{"formula": "Zr3AlC2 MAX phase", "xc": "r2SCAN meta-GGA", "phonon cutoff frequency [cm⁻¹]": 627, "mean vibrational frequency [cm⁻¹]": 314, "Debye temperature θD from the average phonon frequency [K]": 602, "widest phononic band gap [cm⁻¹]": 146, "zero-point vibrational energy [meV/atom]": 58.3, "specific heat at constant volume at 298 K [J/g·K]": 0.372}
{"formula": "La3CuGeS7", "sg": "P63", "xc": "r2SCAN meta-GGA", "phonon cutoff frequency [cm⁻¹]": 429, "zone-center wavenumber νLO of the highest longitudinal mode [cm⁻¹]": 429, "mean vibrational frequency [cm⁻¹]": 195, "Debye temperature θD from the average phonon frequency [K]": 374, "widest phononic band gap [cm⁻¹]": 55, "zero-point vibrational energy [meV/atom]": 36.2}
{"formula": "TlSrF5", "sg": "C2/c", "xc": "r2SCAN meta-GGA", "phonon cutoff frequency [cm⁻¹]": 472, "zone-center wavenumber νLO of the highest longitudinal mode [cm⁻¹]": 472, "mean vibrational frequency [cm⁻¹]": 228, "Debye temperature θD from the average phonon frequency [K]": 437, "widest phononic band gap [cm⁻¹]": 0, "zero-point vibrational energy [meV/atom]": 42.3}
{"formula": "Ag2CuAsS4", "sg": "I-4", "xc": "r2SCAN meta-GGA", "phonon cutoff frequency [cm⁻¹]": 373, "zone-center wavenumber νLO of the highest longitudinal mode [cm⁻¹]": 363, "mean vibrational frequency [cm⁻¹]": 177, "Debye temperature θD from the average phonon frequency [K]": 340, "widest phononic band gap [cm⁻¹]": 34, "zero-point vibrational energy [meV/atom]": 32.9}